Pt4Pd6LiAg [I4/mmm] / PBEsol / heat of formation: -0.1 eV/atom
RbSnTe3(010) [P-1] / r2SCAN+rVV10 / specific surface energy: 0.2 J/m^2